Computed values

r²SCAN+rVV10, harmonic, at constant volume gives Ge3As2P (C2/m) a harmonic heat capacity at 298 K by r2SCAN of 136.8 J/(mol K).